Task: estimate the r²SCAN result for InAl3(BO3)4 (R32, #155).
Answer: mass-specific isochoric heat capacity at 298 K 0.670 kJ/(kg K)

Q: What does r2SCAN with HSE06 band edges give for the point defect Mg_Ga in InGa3O6 (Cm, #8) (site at 0.49 0 0.52, multiplicity 2, Wyckoff letter a) (remark: The perfect crystal gains by a distortion that a defect or a carrier set off in another calculation, so it is probably unstable at 0 K, and these numbers are for the undistorted form)?
A: The transition level ε(0/−1) measured from the VBM is 1.54 eV and the transition level ε(0/−1) measured down from the CBM is 1.81 eV.